Simulation summary

[r2SCAN with spin–orbit coupling] Li₃BiS₃ (space group R3̄): VB spin splitting = 0.00 meV, spin-splitting coefficient αVB = 0.00 eV Å, spin-orbit-induced spin splitting in the conduction band = 0.00 meV, coefficient α of the linear-in-k spin splitting in the conduction band = 0.00 eV Å